Crystal; Symmetry; System; Theory; Result
Mn2GeSe4; I-42m; -; r²SCAN+rVV10; bulk modulus 33 GPa
Sr2Zn4InGa3; P-4m2; -; DFT-r2SCAN; "unscreened plasma energy of free electrons 5.85 eV; least unscreened plasma energy over polarisations 5.57 eV; lowest plasmon 12.02 eV; plasmonic quality −ε1/ε2 at 633 nm 0.14; sunlight absorbed by an opaque piece 37 %; daylight through a 10 nm film 26 %"
LaV3O9; C222_1; p-type transport; HSE06 with spin–orbit coupling; "highest power factor over relaxation time (300 K) 13 ×10¹⁰ W/(m K² s); highest power factor over relaxation time (600 K) 18 ×10¹⁰ W/(m K² s); highest power factor over relaxation time (900 K) 18 ×10¹⁰ W/(m K² s)"
C14H8Br2F2O2; P2_1/c; -; r²SCAN+rVV10; "quadrupole coupling size (Br) 550 MHz; highest NQR line (Br) 275 MHz; field gradient Vzz (F) 27.7 ×10²¹ V/m²; field gradient's asymmetry (F) 0.07"
LaSnSbO6; P312; -; DFT-r2SCAN; "rms displacement at 298 K (O, c) 0.089 Å; rms displacement at 298 K (O, perpendicular to c) 0.084 Å"
NbMoNiAl; F-43m; -; SOGGA11; lowest optical phonon at the zone centre (negative if imaginary) 159.0 cm⁻¹
BaCo4InO7(010) surface; P1; Co-terminated, with O and BaCoInO beneath, from the bulk band edges; r²SCAN+U; surface ionization energy 4.10 eV
Y12Ni6Pb; Im-3; -; r²SCAN+rVV10; "shear modulus 30 GPa; Young's modulus 77 GPa"